Calculations on Sn3Ge3Pb2 (R3m) with PBEsol yield a unit cell volume (hexagonal axes, 24 atoms) of 759.9 Å³ and a volume per atom of 31.66 Å³. With r2SCAN, we obtain for hexagonal TlAlO2 (P63/mmc) a unit cell volume of 100.2 Å³ and a number of atoms in the cell of 8. Calculations on tetragonal ZrNbSi2Bi2 (P4mm) with PBEsol yield a unit cell volume (6 atoms) of 119.9 Å³. With ωB97X, we obtain for rhombohedral KNbO3 (R3m) a unit cell volume (hexagonal axes, 15 atoms) of 198.2 Å³. With PBEsol, we obtain for orthorhombic VRh (Cmmm) a unit cell volume of 105.3 Å³, a number of formula units Z of 4 and a volume per atom of 13.16 Å³. With r2SCAN+U, we obtain for cubic LaCu3Fe4O12 (Im-3) a unit cell volume of 409.2 Å³ and a number of formula units Z of 2. With r2SCAN+rVV10, we obtain for monoclinic CsCu3TiSe4 (P21/m) a unit cell volume of 431.8 Å³, a number of formula units Z of 2 and a volume per atom of 23.99 Å³. Calculations on rhombohedral Sc2AlBiO6 (R3) with PBE yield a unit cell volume (hexagonal axes) of 366.2 Å³ and a number of formula units Z of 3.